{"formula": "rock-salt TmP", "case": "hole carriers", "xc": "HSE06", "Seebeck coefficient S at room temperature and doping concentration 1e+18 cm⁻³ [μV K⁻¹]": -6, "Seebeck coefficient S at room temperature and doping concentration 1e+19 cm⁻³ [μV K⁻¹]": -6, "Seebeck coefficient S at room temperature and doping concentration 1e+20 cm⁻³ [μV K⁻¹]": -5, "Seebeck coefficient S at room temperature and doping concentration 1e+21 cm⁻³ [μV K⁻¹]": 15}
{"formula": "Dion–Jacobson RbCa2Nb3O10", "case": "electron carriers", "xc": "r²SCAN+SOC", "Seebeck coefficient S at room temperature and doping concentration 1e+18 cm⁻³ [μV K⁻¹]": -443, "Seebeck coefficient S at room temperature and doping concentration 1e+19 cm⁻³ [μV K⁻¹]": -247, "Seebeck coefficient S at room temperature and doping concentration 1e+20 cm⁻³ [μV K⁻¹]": -97, "Seebeck coefficient S at room temperature and doping concentration 1e+21 cm⁻³ [μV K⁻¹]": -21}
{"formula": "La3Zn2Sb3O14", "sg": "R-3m", "case": "holes", "xc": "r²SCAN+SOC", "Seebeck coefficient S at room temperature and doping concentration 1e+18 cm⁻³ [μV K⁻¹]": 646, "Seebeck coefficient S at room temperature and doping concentration 1e+19 cm⁻³ [μV K⁻¹]": 448, "Seebeck coefficient S at room temperature and doping concentration 1e+20 cm⁻³ [μV K⁻¹]": 255, "Seebeck coefficient S at room temperature and doping concentration 1e+21 cm⁻³ [μV K⁻¹]": 97}
{"formula": "tetragonal Bi1 La1 O4", "sg": "I41/a", "case": "hole carriers", "xc": "HSE06+SOC", "Seebeck coefficient S at room temperature and doping concentration 1e+18 cm⁻³ [μV K⁻¹]": 779, "Seebeck coefficient S at room temperature and doping concentration 1e+19 cm⁻³ [μV K⁻¹]": 581, "Seebeck coefficient S at room temperature and doping concentration 1e+20 cm⁻³ [μV K⁻¹]": 382, "Seebeck coefficient S at room temperature and doping concentration 1e+21 cm⁻³ [μV K⁻¹]": 182}
{"formula": "Ba3SrNb2O9", "sg": "P63/mmc", "case": "electrons", "xc": "HSE06+SOC", "Seebeck coefficient S at room temperature and doping concentration 1e+18 cm⁻³ [μV K⁻¹]": -640, "Seebeck coefficient S at room temperature and doping concentration 1e+19 cm⁻³ [μV K⁻¹]": -443, "Seebeck coefficient S at room temperature and doping concentration 1e+20 cm⁻³ [μV K⁻¹]": -259, "Seebeck coefficient S at room temperature and doping concentration 1e+21 cm⁻³ [μV K⁻¹]": -104}
{"formula": "triclinic In1 P1 S3 Se1", "sg": "P1", "case": "hole carriers", "xc": "r²SCAN+SOC", "Seebeck coefficient S at room temperature and doping concentration 1e+18 cm⁻³ [μV K⁻¹]": 476, "Seebeck coefficient S at room temperature and doping concentration 1e+19 cm⁻³ [μV K⁻¹]": 282, "Seebeck coefficient S at room temperature and doping concentration 1e+20 cm⁻³ [μV K⁻¹]": 121, "Seebeck coefficient S at room temperature and doping concentration 1e+21 cm⁻³ [μV K⁻¹]": 75}
{"formula": "CuAlSnSe4", "sg": "I-4", "case": "electrons", "xc": "HSE06+SOC", "Seebeck coefficient S at room temperature and doping concentration 1e+18 cm⁻³ [μV K⁻¹]": -294, "Seebeck coefficient S at room temperature and doping concentration 1e+19 cm⁻³ [μV K⁻¹]": -125, "Seebeck coefficient S at room temperature and doping concentration 1e+20 cm⁻³ [μV K⁻¹]": -83, "Seebeck coefficient S at room temperature and doping concentration 1e+21 cm⁻³ [μV K⁻¹]": -35}
{"formula": "orthorhombic O4 P1 Rh1", "sg": "Imma", "case": "hole carriers", "xc": "r²SCAN+SOC", "remark": "The undoped crystal's own electrons and holes change the coefficient by 10 μV/K or more up to 10¹⁸ per cm³ at 900 K, and the second set's often at heavier doping and lower temperature too. Those values hang on the gap, and on giving electrons and holes the same relaxation time. r2SCAN usually makes a gap too narrow. HSE06 gives these bands a gap of 3.14 eV", "Seebeck coefficient S at room temperature and doping concentration 1e+18 cm⁻³ [μV K⁻¹]": 671, "Seebeck coefficient S at room temperature and doping concentration 1e+19 cm⁻³ [μV K⁻¹]": 473, "Seebeck coefficient S at room temperature and doping concentration 1e+20 cm⁻³ [μV K⁻¹]": 276, "Seebeck coefficient S at room temperature and doping concentration 1e+21 cm⁻³ [μV K⁻¹]": 94}
{"formula": "tetragonal Ba2 Ca2 P2 S1", "sg": "I4/mmm", "case": "hole carriers", "xc": "HSE06+SOC", "Seebeck coefficient S at room temperature and doping concentration 1e+18 cm⁻³ [μV K⁻¹]": 564, "Seebeck coefficient S at room temperature and doping concentration 1e+19 cm⁻³ [μV K⁻¹]": 366, "Seebeck coefficient S at room temperature and doping concentration 1e+20 cm⁻³ [μV K⁻¹]": 171}
{"formula": "rhombohedral Al1 Ge1 Se1", "sg": "R-3m", "case": "hole carriers", "xc": "HSE06+SOC", "Seebeck coefficient S at room temperature and doping concentration 1e+18 cm⁻³ [μV K⁻¹]": 397, "Seebeck coefficient S at room temperature and doping concentration 1e+19 cm⁻³ [μV K⁻¹]": 201, "Seebeck coefficient S at room temperature and doping concentration 1e+20 cm⁻³ [μV K⁻¹]": 57}
{"formula": "orthorhombic Bi1 Cu1 La2 S5", "sg": "Pnma", "case": "electron carriers", "xc": "HSE06+SOC", "Seebeck coefficient S at room temperature and doping concentration 1e+18 cm⁻³ [μV K⁻¹]": -591, "Seebeck coefficient S at room temperature and doping concentration 1e+19 cm⁻³ [μV K⁻¹]": -393, "Seebeck coefficient S at room temperature and doping concentration 1e+20 cm⁻³ [μV K⁻¹]": -194, "Seebeck coefficient S at room temperature and doping concentration 1e+21 cm⁻³ [μV K⁻¹]": -44}
{"formula": "trigonal Ba1 Cu2 S4 Sn1", "sg": "P3121", "case": "electron carriers", "xc": "r²SCAN+SOC", "remark": "The undoped crystal's own electrons and holes change the coefficient by 10 μV/K or more up to 10¹⁸ per cm³ at 900 K, and the second set's often at heavier doping and lower temperature too. Those values hang on the gap, and on giving electrons and holes the same relaxation time. r2SCAN usually makes a gap too narrow. HSE06 gives these bands a gap of 1.60 eV", "Seebeck coefficient S at room temperature and doping concentration 1e+18 cm⁻³ [μV K⁻¹]": -268, "Seebeck coefficient S at room temperature and doping concentration 1e+19 cm⁻³ [μV K⁻¹]": -106, "Seebeck coefficient S at room temperature and doping concentration 1e+20 cm⁻³ [μV K⁻¹]": -30}
{"formula": "Al2GeO5", "sg": "Pnnm", "case": "holes", "xc": "r²SCAN+SOC", "Seebeck coefficient S at room temperature and doping concentration 1e+18 cm⁻³ [μV K⁻¹]": 664, "Seebeck coefficient S at room temperature and doping concentration 1e+19 cm⁻³ [μV K⁻¹]": 466, "Seebeck coefficient S at room temperature and doping concentration 1e+20 cm⁻³ [μV K⁻¹]": 272, "Seebeck coefficient S at room temperature and doping concentration 1e+21 cm⁻³ [μV K⁻¹]": 110}
{"formula": "tetragonal Ba2 Mo1 O6 Sr1", "sg": "I4/m", "case": "hole carriers", "xc": "r²SCAN+SOC", "remark": "The holes are so heavy that they may hop rather than move in bands, which the calculation assumes", "Seebeck coefficient S at room temperature and doping concentration 1e+18 cm⁻³ [μV K⁻¹]": 795, "Seebeck coefficient S at room temperature and doping concentration 1e+19 cm⁻³ [μV K⁻¹]": 597, "Seebeck coefficient S at room temperature and doping concentration 1e+20 cm⁻³ [μV K⁻¹]": 399, "Seebeck coefficient S at room temperature and doping concentration 1e+21 cm⁻³ [μV K⁻¹]": 200}
{"formula": "tetragonal Ba3 S5 Ti1", "sg": "I4/mcm", "case": "hole carriers", "xc": "r²SCAN+SOC", "Seebeck coefficient S at room temperature and doping concentration 1e+18 cm⁻³ [μV K⁻¹]": 486, "Seebeck coefficient S at room temperature and doping concentration 1e+19 cm⁻³ [μV K⁻¹]": 293, "Seebeck coefficient S at room temperature and doping concentration 1e+20 cm⁻³ [μV K⁻¹]": 140, "Seebeck coefficient S at room temperature and doping concentration 1e+21 cm⁻³ [μV K⁻¹]": 64}
{"formula": "AgHgSBr", "sg": "Pmma", "case": "electrons", "xc": "HSE06+SOC", "Seebeck coefficient S at room temperature and doping concentration 1e+18 cm⁻³ [μV K⁻¹]": -346, "Seebeck coefficient S at room temperature and doping concentration 1e+19 cm⁻³ [μV K⁻¹]": -162, "Seebeck coefficient S at room temperature and doping concentration 1e+20 cm⁻³ [μV K⁻¹]": -45}
{"formula": "rhombohedral Ca3SiO5", "sg": "R3m", "case": "holes", "xc": "r²SCAN+SOC", "Seebeck coefficient S at room temperature and doping concentration 1e+18 cm⁻³ [μV K⁻¹]": 700, "Seebeck coefficient S at room temperature and doping concentration 1e+19 cm⁻³ [μV K⁻¹]": 501, "Seebeck coefficient S at room temperature and doping concentration 1e+20 cm⁻³ [μV K⁻¹]": 304, "Seebeck coefficient S at room temperature and doping concentration 1e+21 cm⁻³ [μV K⁻¹]": 112}
{"formula": "monoclinic Ba1 Mg3 Sn2", "sg": "C2/m", "case": "electron carriers", "xc": "HSE06+SOC", "Seebeck coefficient S at room temperature and doping concentration 1e+18 cm⁻³ [μV K⁻¹]": 14, "Seebeck coefficient S at room temperature and doping concentration 1e+19 cm⁻³ [μV K⁻¹]": 14, "Seebeck coefficient S at room temperature and doping concentration 1e+20 cm⁻³ [μV K⁻¹]": 13, "Seebeck coefficient S at room temperature and doping concentration 1e+21 cm⁻³ [μV K⁻¹]": -11}
{"formula": "monoclinic ordered In0.5Al0.5S", "sg": "C2/c", "case": "hole carriers", "xc": "r²SCAN+SOC", "remark": "The undoped crystal's own electrons and holes change the coefficient by 10 μV/K or more up to 10¹⁸ per cm³ at 600 K and up to 10¹⁹ at 900 K, and the second set's often at heavier doping and lower temperature too. Those values hang on the gap, and on giving electrons and holes the same relaxation time. r2SCAN usually makes a gap too narrow. HSE06 gives these bands a gap of 0.92 eV", "Seebeck coefficient S at room temperature and doping concentration 1e+18 cm⁻³ [μV K⁻¹]": 588, "Seebeck coefficient S at room temperature and doping concentration 1e+19 cm⁻³ [μV K⁻¹]": 391, "Seebeck coefficient S at room temperature and doping concentration 1e+20 cm⁻³ [μV K⁻¹]": 199, "Seebeck coefficient S at room temperature and doping concentration 1e+21 cm⁻³ [μV K⁻¹]": 54}
{"formula": "hexagonal Ag1 P1 Sr1", "sg": "P63/mmc", "case": "hole carriers", "xc": "HSE06+SOC", "Seebeck coefficient S at room temperature and doping concentration 1e+18 cm⁻³ [μV K⁻¹]": 378, "Seebeck coefficient S at room temperature and doping concentration 1e+19 cm⁻³ [μV K⁻¹]": 192, "Seebeck coefficient S at room temperature and doping concentration 1e+20 cm⁻³ [μV K⁻¹]": 59}
{"formula": "CaHfO3", "sg": "R-3", "case": "holes", "xc": "r²SCAN+SOC", "Seebeck coefficient S at room temperature and doping concentration 1e+18 cm⁻³ [μV K⁻¹]": 789, "Seebeck coefficient S at room temperature and doping concentration 1e+19 cm⁻³ [μV K⁻¹]": 591, "Seebeck coefficient S at room temperature and doping concentration 1e+20 cm⁻³ [μV K⁻¹]": 393, "Seebeck coefficient S at room temperature and doping concentration 1e+21 cm⁻³ [μV K⁻¹]": 202}
{"formula": "tetragonal Al1 Ga2 Sb3", "sg": "I-4m2", "case": "electron carriers", "xc": "HSE06+SOC", "Seebeck coefficient S at room temperature and doping concentration 1e+18 cm⁻³ [μV K⁻¹]": -392, "Seebeck coefficient S at room temperature and doping concentration 1e+19 cm⁻³ [μV K⁻¹]": -251, "Seebeck coefficient S at room temperature and doping concentration 1e+20 cm⁻³ [μV K⁻¹]": -102, "Seebeck coefficient S at room temperature and doping concentration 1e+21 cm⁻³ [μV K⁻¹]": -31}
{"formula": "monoclinic Ag1 Cu1 In2 Se2 Te2", "sg": "C2", "case": "hole carriers", "xc": "HSE06+SOC", "Seebeck coefficient S at room temperature and doping concentration 1e+18 cm⁻³ [μV K⁻¹]": 394, "Seebeck coefficient S at room temperature and doping concentration 1e+19 cm⁻³ [μV K⁻¹]": 216, "Seebeck coefficient S at room temperature and doping concentration 1e+20 cm⁻³ [μV K⁻¹]": 102, "Seebeck coefficient S at room temperature and doping concentration 1e+21 cm⁻³ [μV K⁻¹]": 38}
{"formula": "BaAu2Se2", "sg": "I41/amd", "case": "electrons", "xc": "r²SCAN+SOC", "Seebeck coefficient S at room temperature and doping concentration 1e+18 cm⁻³ [μV K⁻¹]": -454, "Seebeck coefficient S at room temperature and doping concentration 1e+19 cm⁻³ [μV K⁻¹]": -260, "Seebeck coefficient S at room temperature and doping concentration 1e+20 cm⁻³ [μV K⁻¹]": -94, "Seebeck coefficient S at room temperature and doping concentration 1e+21 cm⁻³ [μV K⁻¹]": -24}
{"formula": "monoclinic SrTeO3·H2O", "sg": "P21/c", "case": "hole carriers", "xc": "r²SCAN+SOC", "remark": "The holes are so heavy that they may hop rather than move in bands, which the calculation assumes", "Seebeck coefficient S at room temperature and doping concentration 1e+18 cm⁻³ [μV K⁻¹]": 701, "Seebeck coefficient S at room temperature and doping concentration 1e+19 cm⁻³ [μV K⁻¹]": 503, "Seebeck coefficient S at room temperature and doping concentration 1e+20 cm⁻³ [μV K⁻¹]": 306, "Seebeck coefficient S at room temperature and doping concentration 1e+21 cm⁻³ [μV K⁻¹]": 118}
{"formula": "monoclinic As2 S1 Se2", "sg": "C2/m", "case": "electron carriers", "xc": "HSE06+SOC", "Seebeck coefficient S at room temperature and doping concentration 1e+18 cm⁻³ [μV K⁻¹]": -349, "Seebeck coefficient S at room temperature and doping concentration 1e+19 cm⁻³ [μV K⁻¹]": -176, "Seebeck coefficient S at room temperature and doping concentration 1e+20 cm⁻³ [μV K⁻¹]": -73, "Seebeck coefficient S at room temperature and doping concentration 1e+21 cm⁻³ [μV K⁻¹]": -26}
{"formula": "triclinic O8 S1 Sb2 Te1", "sg": "P-1", "case": "electron carriers", "xc": "r²SCAN+SOC", "Seebeck coefficient S at room temperature and doping concentration 1e+18 cm⁻³ [μV K⁻¹]": -656, "Seebeck coefficient S at room temperature and doping concentration 1e+19 cm⁻³ [μV K⁻¹]": -458, "Seebeck coefficient S at room temperature and doping concentration 1e+20 cm⁻³ [μV K⁻¹]": -264, "Seebeck coefficient S at room temperature and doping concentration 1e+21 cm⁻³ [μV K⁻¹]": -87}
{"formula": "tetragonal Ba3 O5 Sc2 Se1", "sg": "P4/mmm", "case": "hole carriers", "xc": "HSE06+SOC", "Seebeck coefficient S at room temperature and doping concentration 1e+18 cm⁻³ [μV K⁻¹]": 526, "Seebeck coefficient S at room temperature and doping concentration 1e+19 cm⁻³ [μV K⁻¹]": 328, "Seebeck coefficient S at room temperature and doping concentration 1e+20 cm⁻³ [μV K⁻¹]": 139, "Seebeck coefficient S at room temperature and doping concentration 1e+21 cm⁻³ [μV K⁻¹]": 56}
{"formula": "Ta2PdSe2S4", "sg": "C2/m", "case": "electrons", "xc": "HSE06+SOC", "Seebeck coefficient S at room temperature and doping concentration 1e+18 cm⁻³ [μV K⁻¹]": -22, "Seebeck coefficient S at room temperature and doping concentration 1e+19 cm⁻³ [μV K⁻¹]": -22, "Seebeck coefficient S at room temperature and doping concentration 1e+20 cm⁻³ [μV K⁻¹]": -29, "Seebeck coefficient S at room temperature and doping concentration 1e+21 cm⁻³ [μV K⁻¹]": -21}
{"formula": "orthorhombic Al1 N1 O1 Zn1", "sg": "Pca21", "case": "electron carriers", "xc": "r²SCAN+SOC", "Seebeck coefficient S at room temperature and doping concentration 1e+18 cm⁻³ [μV K⁻¹]": -332, "Seebeck coefficient S at room temperature and doping concentration 1e+19 cm⁻³ [μV K⁻¹]": -151, "Seebeck coefficient S at room temperature and doping concentration 1e+20 cm⁻³ [μV K⁻¹]": -42}
{"formula": "monoclinic Cu2SiS3", "case": "hole carriers", "xc": "HSE06+SOC", "Seebeck coefficient S at room temperature and doping concentration 1e+18 cm⁻³ [μV K⁻¹]": 601, "Seebeck coefficient S at room temperature and doping concentration 1e+19 cm⁻³ [μV K⁻¹]": 404, "Seebeck coefficient S at room temperature and doping concentration 1e+20 cm⁻³ [μV K⁻¹]": 219, "Seebeck coefficient S at room temperature and doping concentration 1e+21 cm⁻³ [μV K⁻¹]": 84}
{"formula": "cubic perovskite NdAlO3", "sg": "Pm-3m", "case": "holes", "xc": "HSE06", "Seebeck coefficient S at room temperature and doping concentration 1e+18 cm⁻³ [μV K⁻¹]": 633, "Seebeck coefficient S at room temperature and doping concentration 1e+19 cm⁻³ [μV K⁻¹]": 435, "Seebeck coefficient S at room temperature and doping concentration 1e+20 cm⁻³ [μV K⁻¹]": 243, "Seebeck coefficient S at room temperature and doping concentration 1e+21 cm⁻³ [μV K⁻¹]": 89}